DFT results

compound	symmetry	functional	result
LaIr2GeP	P4/nmm, no. 129	r2SCAN	absolute value of eQV_zz/h at the germanium nucleus 32.4 MHz; highest-frequency Ge NQR line 5.39 MHz; principal component of the electric field gradient at the phosphorus site -1.73 ×10²¹ V/m²; EFG asymmetry parameter η at the P site 0.00
Mg2SbH	P21/m, no. 11	r2SCAN	absolute value of eQV_zz/h at the hydrogen nucleus 0.059 MHz; highest-frequency H NQR line 0.047 MHz